Calculated properties

orthorhombic P₃N₃Br₃F₃ (space group Cmc2₁, orthorhombic) by r2SCAN+rVV10 -> cell volume 945.1 Å³, number of atoms in the cell 48
tetragonal Mn₃Ni₂Sb₂ (space group P4̄m2, tetragonal) by DFT (r2SCAN) -> volume of the unit cell 111.4 Å³, number of formula units Z 1
rhombohedral Sn₂Hg₂S₃Te (space group R3m, rhombohedral) by PET-MAD-S 1.6 (machine-learned potential) -> unit-cell volume (hexagonal axes, 24 atoms) 788.0 Å³, volume per atom 32.83 Å³
trigonal Al₃PSb₂ (space group P3m1, trigonal) by SevenNet-0 (machine-learned potential) -> cell volume V 160.0 Å³, number of atoms in the cell 6
hexagonal LaInGa (space group P6₃/mmc, hexagonal) by PET-OMAD-S (machine-learned potential) -> volume of the conventional unit cell 150.3 Å³, number of formula units Z 2
tetragonal Na₂MnGe₂Se₆ (space group I4/mcm, tetragonal) by rVV10 -> unit-cell volume (Z = 4) 1174 Å³
hexagonal WMoO₄ (space group P6̄m2, hexagonal) by PBE+D3(BJ) -> unit cell volume (6 atoms) 69.01 Å³
Hf2Co2Zn3 (space group C2/m) by DFT (r2SCAN) -> conventional cell volume 211.3 Å³, number of atoms in the cell 14
KNaO (space group P4/nmm) by DFT (r2SCAN) -> unit-cell volume 97.15 Å³, number of formula units Z 2
cubic AgCu₃Co₄O₁₂ (space group Im3̄, cubic) by r2SCAN+U -> unit-cell volume 357.2 Å³, number of atoms in the cell 40, volume per atom 8.930 Å³
MgCdZnS3 (space group Cm) by PBEsol+U -> unit cell volume 265.7 Å³, number of atoms in the cell 12
cubic RuSe₂ by DFT-PBEsol -> volume of the conventional unit cell (Z = 4) 207.2 Å³